Calculated properties

Q: What does DFT-LDA give for LiCaZn₁₂ [Fm3̄c]?
A: The shear modulus is 58 GPa and the Young modulus is 143 GPa.

Q: What does RPA+ on HSE06's orbitals give for Sb diffusing interstitially in AlAs (aluminium arsenide) (zinc-blende, q=-1) (remark: In r2SCAN a form with the displaced host atom further from the guest, or the host further rearranged, lies up to 0.6 eV below the lowest compact form)?
A: The activation energy for 3D migration is 0.73 eV.

Q: What does HSE give for TiCl₃ (titanous chloride) [C2/m]?
A: The calculated band gap energy E_g of the free-standing monolayer is 2.70 eV.

Q: What does HSE give for LiPb₂YTe₄ [P2/m]?
A: The calculated minimum vertical gap between the valence and conduction bands is 1.39 eV, the bandgap calculated with spin–orbit coupling (SOC) is 0.70 eV and the calculated lowest direct energy gap with spin–orbit effects is 0.70 eV.

Q: What does r²SCAN give for Pt2NiCuAl2 [R3m] (+6.75% shear strain between [1-100] and [11-20])?
A: The DOS near E_F (about ±0.2 eV) is 0.473 states/eV per atom, the strain energy per atom is 1.342 meV atom⁻¹ and the stress in shear is 0.413 GPa.

Task: estimate the r2SCAN+SOC result for CB electrons in Sn(SO₃)₂ (stannic sulfite) [P2₁/c].
Answer: absolute Seebeck coefficient S(T = 300 K) at doping level N = 1e+18 cm⁻³ -542 μV K⁻¹, absolute Seebeck coefficient S(T = 300 K) at doping level N = 1e+19 cm⁻³ -346 μV K⁻¹, absolute Seebeck coefficient S(T = 300 K) at doping level N = 1e+20 cm⁻³ -164 μV K⁻¹ and absolute Seebeck coefficient S(T = 300 K) at doping level N = 1e+21 cm⁻³ -46 μV K⁻¹

Q: What does r²SCAN give for Ta₂Ga [I4/mcm] (remark: metallic, and in good metals electrons carry most of the heat)?
A: The bulk-to-shear modulus ratio is 1.55, the longitudinal elastic wave velocity (v_l) is 5.16 km s⁻¹, the transverse speed of sound is 3.04 km s⁻¹, the mean sound velocity v_m is 3.37 km s⁻¹, the characteristic Debye temperature Θ is 392 K and the κ_ph,min is 0.95 W/(m·K).

Task: estimate the r2SCAN with HSE06 band edges result for N on Si's site in Ru3Al2Si3 [P-1] (site 2i at 0.27 0.03 0.52, in the growth that favours it most) (remark: further charges may be stable).
Answer: midgap formation energy 4.54 eV

Task: estimate the r2SCAN+rVV10 result for Cu₂ZnMnTe₄ [I4̄2m].
Answer: rms thermal displacement of Te atoms parallel to c at 298 K 0.138 Å and √⟨u_⊥c²⟩ of Te at 298 K 0.137 Å

Task: estimate the r2SCAN+SOC result for positive charge carriers (holes) in MoNiP₈ [P3̄1c] (remark: The undoped crystal's own electrons and holes change the coefficient by 10 μV/K or more up to 10²¹ per cm³ at 300 K, up to 10²¹ at 600 K and up to 10²¹ at 900 K, and the second set's often at heavier doping and lower temperature too. Those values hang on the overlap, and on giving electrons and holes the same relaxation time. r2SCAN can close a real gap. HSE06 gives these bands no gap).
Answer: maximum power factor divided by relaxation time at 300 K 7.3 ×10¹⁰ W/(m K² s), maximum power factor divided by relaxation time at 600 K 21 ×10¹⁰ W/(m K² s) and maximum power factor divided by relaxation time at 900 K 22 ×10¹⁰ W/(m K² s)

Task: estimate the r2SCAN+U result for Ca₂TaVO₆ [P1̄].
Answer: size of the spin moment per vanadium atom with spin-orbit interaction included 1.48 μB

Q: What does HSE give for a Mn dopant on a Hf site in HfSnO₄ [Cmmm]?
A: The (0/-1) level relative to the valence band maximum is 2.01 eV, the (0/-1) level's depth below the conduction band minimum is 2.10 eV, the (-1/-2) level relative to the valence band maximum is 2.98 eV and the (-1/-2) level's depth below the conduction band minimum is 1.14 eV.

Q: What does r²SCAN give for Hf5Cu3 [P4/mmm]?
A: The distance between the nearest hafnium and copper atoms is 2.77 Å.

Q: What does HSE06+SOC give for holes in CuAlGeS4 [I-4]?
A: The absolute Seebeck coefficient S(T = 600 K) at doping level N = 1e+18 cm⁻³ is 790 μV K⁻¹, the absolute Seebeck coefficient S(T = 600 K) at doping level N = 1e+19 cm⁻³ is 591 μV K⁻¹, the absolute Seebeck coefficient S(T = 600 K) at doping level N = 1e+20 cm⁻³ is 394 μV K⁻¹ and the absolute Seebeck coefficient S(T = 600 K) at doping level N = 1e+21 cm⁻³ is 206 μV K⁻¹.

Q: What does r²SCAN give for Sr6BiO8 [Fm-3m] (remark: metallic, and in good metals electrons carry most of the heat)?
A: The bulk-to-shear modulus ratio is 1.68, the longitudinal elastic wave velocity (v_l) is 5.37 km s⁻¹, the transverse speed of sound is 3.09 km s⁻¹, the mean sound velocity v_m is 3.44 km s⁻¹, the characteristic Debye temperature Θ is 391 K and the κ_ph,min is 0.94 W/(m·K).

Task: estimate the r2SCAN+rVV10 shifted to the HSE06 gap result for In₄S₃ [Pnnm].
Answer: calculated absorption threshold measured from the band-gap energy 0.04 eV, absorption threshold for vertical transitions at α = 10 μm⁻¹ 1.98 eV, direct contribution to the absorption coefficient at 589 nm 13 per μm and ideal solar cell efficiency for a 0.5 μm thick absorber with direct absorption only 28.1 %

Q: What does HSE give for CuHg₂GaS₄ [I4̄2m]?
A: The calculated energy gap is 1.11 eV.

Task: estimate the r²SCAN result for Y₂PtIn [P4/mmm].
Answer: unscreened Drude plasma energy 4.91 eV, minimum unscreened plasma energy over polarizations 4.76 eV, lowest plasmon frequency 11.95 eV, localised surface plasmon Q factor (−ε_1/ε_2) for 633 nm light 0.06, solar absorptivity of the opaque material 43 % and T_lum (film thickness 10 nm) 30 %

Q: What does r²SCAN give for AgAuF2 [R-3m]?
A: The formation enthalpy is -0.93 eV atom⁻¹.

Q: What does r²SCAN give for Ca₄InGe₃ [Pmm2]?
A: The average Bader volume of Ca is 15.6 Å^3, the average Bader volume of In is 39.1 Å^3 and the average Bader volume of Ge is 36.3 Å^3.

Q: What does r²SCAN give for VCuAu₂ [P4/mmm]?
A: The mean ε2 over 800–2500 nm (interband only, no Drude term) is 38.

Q: What does r²SCAN give for Cs₂GaF₅ [P4/mmm]?
A: The energy above hull (E_hull) is 0.0 meV atom⁻¹, the atomization energy per atom is 4.13 eV atom⁻¹ and the theoretical density is 4.15 g cm⁻³.

Task: estimate the r2SCAN+U result for Fe₁₀O₁₁ [P1̄].
Answer: largest sphere-integrated spin magnetic moment 3.93 μB

Task: estimate the r2SCAN+rVV10 result for RbYScBr₆ [P3̄1c].
Answer: valence band effective density of states N_v at 300 K 2.4e+20 cm^-3 and energy offset ΔE to the next same-spin valence band 0.00 eV

Q: What does HSE give for Mn3Fe2Ge3O12 [Ia-3d]?
A: The calculated minimum vertical gap between the valence and conduction bands is 3.26 eV.

Task: estimate the r²SCAN result for Ni₅PdZn₆ [Cmmm].
Answer: width of the hyperbolic region 0.00 eV and mean ε2 over 800–2500 nm (interband only, no Drude term) 20

Task: estimate the r2SCAN+rVV10 result for Sr₅OS₄ [I4].
Answer: spontaneous polarization 7.8 μC/cm², upper bound on the polarization switching barrier 5.8 meV atom⁻¹, upper bound on the polar well depth 5.8 meV atom⁻¹, upper limit of the intrinsic coercive field 7.2 MV/cm and energy of the nonpolar reference structure relative to the polar phase 5.8 meV atom⁻¹

Q: What does SOGGA11 give for CaMgGe [P-62m] (+0.8% uniaxial strain along [0001])?
A: The onset energy of strong light absorption (abs. coeff. 10/μm) is 1.501 eV, the reflectance R at λ = 589 nm is 57.51 %, the refractive index n (λ = 589 nm) is 4.546, the optical constant k at λ = 589 nm is 3.470, the refractive index n (λ = 193 nm) is 0.829 and the optical constant k at λ = 193 nm is 1.713.

Task: estimate the SevenNet-l3i5 (machine-learned potential) result for Au₄CuGa₂ [Pbam].
Answer: G_VRH 11.37 GPa, aggregate Young's modulus Y (VRH) 32.45 GPa, polycrystalline Poisson's ratio ν (Hill average) 0.427, speed of sound (longitudinal, polycrystalline) 2.554 km s⁻¹, polycrystalline transverse sound velocity 0.912 km s⁻¹ and θ_D from the mean sound velocity 119.5 K

Q: What does r2SCAN+D3(BJ) give for PH₄Br (phosphonium bromide) [P4/nmm] (shear strain of +4.5% between the [100] and [001] directions) (remark: without LO-TO splitting)?
A: The highest optical phonon frequency at Γ is 2482 1/cm.

Task: estimate the the study of adsorption in HSE06+D4 (starting from r2SCAN+rVV10's structures) result for CuGeAsTe(0001) [R3m].
Answer: E_ads of COOH (HSE06+D4) -0.61 eV

Q: What does HSE give for BaAg₂MnV₂O₈(101̄0) [P3̄] (terminated by AgO (out of AgVO₂) over VO (out of AgVO₂) and O, from the bulk band edges)?
A: The surface electron affinity (EA) is 2.93 eV.